compound; space group; case; theory; remark; result
CaIn2TiO6; R3; -; r2SCAN; -; "elastic modulus c11 279 GPa; elastic modulus c12 148 GPa; elastic modulus c13 106 GPa; elastic modulus c33 223 GPa; elastic modulus c44 61.1 GPa; elastic modulus c14 9.3 GPa"
LiAu3ZrTe4; P-43m; -; r²SCAN+rVV10; -; "closest Li–Te contact distance 2.72 Å; closest Au–Te contact distance 2.76 Å; closest Zr–Te contact distance 2.78 Å"
GaIrSrZn2; P4/mmm; -; r2SCAN; metallic, and in good metals electrons carry most of the heat; "bulk-to-shear modulus ratio 3.21; compressional wave velocity 4.06 km/s; shear sound velocity 1.91 km/s; mean sound velocity vm 2.15 km/s; Debye temp. 227 K; minimum phonon thermal conductivity 0.56 W/m-K"
AgCa4Rh; P4/mmm; -; r2SCAN; -; DOS at the Fermi level 0.37 per eV per atom
CsRbS; P4/nmm; -; r²SCAN+rVV10; -; theoretical min. direct gap 2.28 eV
Au2Se3Si; Cmc2_1; -; r2SCAN; -; E_f -0.2 eV per atom
F6NiRh; R-3; -; r²SCAN+U; -; total magnetic moment per atom 0.4 μB/atom
thulium pyrogermanate; P4_12_12; calculated at 600 K; r2SCAN; -; "median mean free path of heat carriers 23 nm; v_median of heat-carrying phonons 2.6 km/s; τ_median of heat-conducting phonons 6.7 ps"